Calculated properties

Al3 Ir1 Sc2 in P63/mmc by r²SCAN => energy above the convex hull 0.0 meV/atom, cohesive energy (E_coh) 5.20 eV atom⁻¹, electronic DOS g(E_F) 0.25 per eV per atom, γ_bare 3.54 mJ/(mol K²), ρ 5.90 g/cm³, spin-orbit-corrected formation energy per atom -0.868 eV atom⁻¹